First-principles data

linear response in r2SCAN predicts that Zr2Al3 (Fdd2) has an electron-phonon interaction constant λ of 0.32.
linear response in r2SCAN gives V3CoBe3B2 (P-62m, No. 189) (spin-orbit: if heavy) an electron-phonon interaction constant λ of 0.66.
linear response in r2SCAN predicts that Sc4BC4 (I4/mmm, No. 139) (spin-orbit: if heavy) has an electron-phonon interaction constant λ of 0.30.
linear response in r2SCAN predicts that YB12 (Fm-3m, No. 225) has an electron-phonon interaction constant λ of 0.28.